Simulation summary

With r2SCAN+rVV10, we obtain for Tl3BiAu2Te4 [C2/m, monoclinic] a unit cell volume (Z = 2) of 614.6 Å³.
Calculations on Rh2MoAl [P4/mmm] with r2SCAN yield a unit cell volume (4 atoms) of 55.36 Å³.
Calculations on GaAlN2 [Pmn21, orthorhombic] with rSCAN yield a unit cell volume of 86.92 Å³, a number of formula units Z of 2 and a volume per atom of 10.87 Å³.
With r2SCAN, we obtain for UMo13P9 [P-6m2, hexagonal] a unit cell volume of 336.7 Å³ and a number of atoms in the cell of 23.
With r2SCAN, we obtain for BaPdH2 [P4/mmm] a unit cell volume of 127.3 Å³ and a number of formula units Z of 2.
With PET-OMat-S (machine-learned potential), we obtain for Sn2SSe [P4/mmm] a unit cell volume of 105.5 Å³, a number of formula units Z of 1 and a volume per atom of 26.38 Å³.
Calculations on GeIn3SbS7 [P3m1] with LDA yield a unit cell volume (Z = 1) of 253.5 Å³.
Calculations on PbFeO3 [Pm-3m, cubic] with PBEsol yield a unit cell volume (Z = 1) of 55.80 Å³.
With PBEsol+D3(BJ), we obtain for CdHgSeTe [Pmm2, orthorhombic] a unit cell volume of 121.0 Å³ and a number of atoms in the cell of 4.
With r2SCAN, we obtain for Cu2Al3 [P-3m1] a unit cell volume of 72.71 Å³ and a number of atoms in the cell of 5.
Calculations on half-Heusler TiIrSb with LDA yield a unit cell volume of 221.8 Å³, a number of atoms in the cell of 12 and a volume per atom of 18.48 Å³.
Calculations on Sc3InAl2N6 [P-3m1, trigonal] with PET-OMAD-S (machine-learned potential) yield a unit cell volume (Z = 1) of 125.2 Å³ and a volume per atom of 10.44 Å³.
With r2SCAN+rVV10, we obtain for YCuIn [C2/m, monoclinic] a unit cell volume of 252.8 Å³ and a number of formula units Z of 4.
Calculations on HgAl4As4S [R3m, rhombohedral] with PBEsol yield a unit cell volume (hexagonal axes, 30 atoms) of 696.6 Å³.
Calculations on In3GaTe3Se [Immm, orthorhombic] with WC yield a unit cell volume (16 atoms) of 440.9 Å³.
With LDA, we obtain for ScNi4Ga [Cmmm, orthorhombic] a unit cell volume (12 atoms) of 149.5 Å³.
With r2SCAN+rVV10, we obtain for CaPdRuGe2 [I-4m2, tetragonal] a unit cell volume of 179.5 Å³ and a number of formula units Z of 2.
Calculations on Zr2OsPtSb2 [P-4m2] with r2SCAN+rVV10 yield a unit cell volume (6 atoms) of 127.4 Å³ and a volume per atom of 21.23 Å³.
Calculations on Ca2BeSi3N6 [P1] with r2SCAN yield a unit cell volume (12 atoms) of 129.2 Å³.
Calculations on iron diboride (FeB2) [Pnma, orthorhombic] with r2SCAN yield a unit cell volume (12 atoms) of 84.96 Å³.
Calculations on Fe2PtPd5 [P4/mmm, tetragonal] with PET-OMat-S (machine-learned potential) yield a unit cell volume (8 atoms) of 117.7 Å³.
With r2SCAN, we obtain for Y2GaGe2 [Immm, orthorhombic] a unit cell volume of 215.2 Å³ and a number of atoms in the cell of 10.
With PBE+D3(BJ), we obtain for In3Ga5Te2Se2S4 [P3m1, trigonal] a unit cell volume of 413.9 Å³, a number of atoms in the cell of 16 and a volume per atom of 25.87 Å³.
With B3LYP, we obtain for Li2MoO4 [R-3] a unit cell volume (hexagonal axes) of 1739 Å³ and a number of formula units Z of 18.
With HSE06+D3, we obtain for BiSbS3 [Pnma, orthorhombic] a unit cell volume (Z = 4) of 465.8 Å³.
With r2SCAN+rVV10, we obtain for CsDyMnS3 [Cmcm, orthorhombic] a unit cell volume (Z = 4) of 650.2 Å³ and a volume per atom of 27.09 Å³.
Calculations on Ba2BeP2 [Ibam, orthorhombic] with HSE06 yield a unit cell volume (20 atoms) of 533.0 Å³.
Calculations on Ti2TaNbAl12 [Pmmm, orthorhombic] with PBEsol yield a unit cell volume of 249.6 Å³ and a number of atoms in the cell of 16.
Calculations on Mg6CdZnSe8 [C2/m, monoclinic] with MACE-MPA-0 (machine-learned potential) yield a unit cell volume of 673.8 Å³ and a number of formula units Z of 2.
Calculations on RbZr2N3 [I4/mmm] with PBE yield a unit cell volume (12 atoms) of 194.8 Å³.
Calculations on potassium metathioborate (KBS2) [R3m, rhombohedral] with PBE yield a unit cell volume (hexagonal axes) of 244.9 Å³ and a number of formula units Z of 3.
With r2SCAN, we obtain for MgFe2Al10 [Cmcm, orthorhombic] a unit cell volume (Z = 4) of 789.4 Å³ and a volume per atom of 15.18 Å³.